Crystal & Symmetry & Case & Theory & Computed band-gap energy [eV] \\
\hline
sodium nickel dioxide & P21/c, monoclinic & +3% shear, axes [100] and [010] & HSE06 & 2.1 \\
MnP4O11 & P-1, triclinic & - & HSE06 & 5.2 \\
ordered VMo0.25W0.75 & Fmmm, orthorhombic & - & r2SCAN & 0.0 \\
Pb3CdS4 (lead cadmium sulfide) & I4/mmm, tetragonal & - & vdW-DF-C09 & 0.0 \\
Pt-Ag compound PtAg5 & Cmmm, orthorhombic & - & HSE06 & 0.0 \\
Na2Cu2S3 & C2/m & - & r2SCAN & 0.0 \\
MgCd2O3 (magnesium cadmium oxide) & P-3m1, trigonal & - & PBEsol+U & 0.6 \\
CdGaF5·7H2O & P-1 & - & HSE06 & 6.6 \\